Cs2HgSe2 (space group Pbam)
functional: DFT (PBE)
unit cell volume: 436.9 Å³
number of atoms in the cell: 10

B2 RbI
functional: PBEsol+D3
unit cell volume: 82.65 Å³
number of formula units Z: 1

LiSr$_{2}$Ir$_{3}$ (space group #166)
functional: DFT (r2SCAN)
unit cell volume (hexagonal axes): 349.6 Å³
number of formula units Z: 3
volume per atom: 19.42 Å³

Ca$_{2}$Au$_{2}$AsP (space group #187)
functional: DFT (r2SCAN)
unit cell volume (6 atoms): 129.7 Å³

GaAl$_{2}$As$_{3}$ (space group #156)
functional: DFT-LDA
unit cell volume: 133.7 Å³
number of atoms in the cell: 6
volume per atom: 22.29 Å³

NaCaNi$_{2}$H$_{6}$ (space group #225)
functional: DFT (PBEsol)
unit cell volume: 320.4 Å³
number of formula units Z: 4
volume per atom: 8.010 Å³

LaSbO$_{4}$ (space group #15)
functional: SevenNet-0+D3(BJ) (machine-learned potential)
unit cell volume: 336.3 Å³
number of formula units Z: 4

Co2CdZnO4 (space group Cm)
functional: PET-OMat-S (machine-learned potential)
remark: not the ground state
unit cell volume: 214.6 Å³
number of formula units Z: 2

SnAgGe (space group F-43m)
functional: SOGGA
unit cell volume: 263.7 Å³
number of formula units Z: 4
volume per atom: 21.97 Å³

Cd$_{2}$SnSiAs$_{4}$ (space group #121)
functional: DFT (r2SCAN)
unit cell volume: 417.2 Å³
number of atoms in the cell: 16

SnHgSeTe (space group #187)
functional: rVV10
unit cell volume (8 atoms): 298.3 Å³

C$_{12}$H$_{15}$Br$_{3}$ (space group #2)
functional: r²SCAN+rVV10
unit cell volume: 622.2 Å³
number of formula units Z: 2